r²SCAN predicts that NaSr2O6 (No. 136) has a ΔE_f of -1.59 eV atom⁻¹.
r²SCAN gives the strontium silver zinc silicide SrAgZnSi2 (No. 119) an average QTAIM charge of Sr of 1.38 e, an average QTAIM charge of Ag of -0.41 e, an average QTAIM charge of Zn of 0.14 e and an average QTAIM charge of Si of -0.55 e.
r²SCAN predicts that TaNiSi (P21/m) has a mean ε2 over 800–2500 nm (interband only, no Drude term) of 33.
HSE06 predicts that IrSbBr6 (C2) has a calculated smallest valence-to-conduction band separation at the same k-point of 2.46 eV, a calculated E_g (with SOC) of 2.22 eV and a calculated direct gap E_g,dir with spin-orbit coupling included of 2.30 eV.
GGA-PBEsol predicts that the strontium indium oxide Sr7In3O2 (No. 65) has a volume per atom of 27.6 Å³ per atom.
r2SCAN with HSE06 band edges predicts that N on O's site in rock-salt SrO (Fm-3m) has a (1+/0) CTL above the VBM of 1.18 eV, a (1+/0) CTL below the CBM of 3.62 eV, a (0/1-) CTL above the VBM of 2.59 eV and a (0/1-) CTL below the CBM of 2.21 eV.
r²SCAN gives intermetallic Zr2NbCu (No. 123) a real part of the relative permittivity at 633 nm of -6.0 and an ε_2 at 633 nm of 19.
r²SCAN predicts that Ti6NiPd5 (C2/m) has a d_NN(Ti–Ni) of 2.69 Å and a d_NN(Ti–Pd) of 2.70 Å.
LDA gives the silver zinc aluminum oxide AgZn2AlO4 (No. 121) a conduction-band effective mass of 0.22 mₑ.
r²SCAN gives Al2Y6ON (No. 225) an average QTAIM charge of Y of 1.39 e, an average QTAIM charge of Al of -2.30 e, an average QTAIM charge of O of -1.59 e and an average QTAIM charge of N of -2.12 e.
r²SCAN gives NiPd2Pt3 (C2/c) a volume per atom of 14.6 Å³ per atom.
PET-MAD, in a cluster expansion on structures that the potential relaxed and DFT didn't gives HgLi2GeO4 (No. 31) (pair: Hg Li) a disordering temperature T_dis (MLIP-CE) of 1750 K, a cluster-expansion antisite content at 1000 K based on a machine-learning force field of 1.8 % and a cluster-expansion ordering energy based on a machine-learned interatomic potential of 38 meV atom⁻¹.
r2SCAN+rVV10 gives the copper manganese indium selenide CuMnInSe3 (No. 8) a total magnetic moment per atom of 0.00 Bohr magnetons per atom.
GGA-PBEsol predicts that In4NPAs2 (No. 111) has a C33 of 96.76 GPa, a C44 of 34.27 GPa, an isotropic Poisson ratio (VRH) of 0.328, a Vickers hardness predicted by an empirical model of 4.161 GPa, a longitudinal wave speed c_L in a polycrystal of 4.339 km/s and a polycrystalline transverse sound velocity of 2.198 km/s.
r2SCAN+rVV10 predicts that CsCeAgS3 (Cmcm) has an average QTAIM charge of Cs of 0.82 e, an average QTAIM charge of Ag of 0.30 e, an average QTAIM charge of Ce of 1.94 e and an average QTAIM charge of S of -1.02 e.
Measurements on SnTe (Fm-3m) find a linear thermal expansion coefficient of 21 10⁻⁶/K (cubic, 270 K). r2SCAN+rVV10 gives rock-salt tin(II) telluride (No. 225) a r2SCAN full-QHA average linear CTE at 300 K of 32.9 10⁻⁶/K and an absolute ratio of negative- to positive-Grüneisen mode contributions to thermal expansion at 300 K, calculated with r²SCAN of 0.00 %.